Formula  Method  Isobaric heat capacity at 300 K [J/(mol K)]  Specific heat (300 K) [J/(g K)]  Cel [J/(mol K)]  experimental value
AlB2-type TaB2  r2SCAN  51.3  0.253  0.6  heat capacity 48.12 J/(mol K) (298.15 K)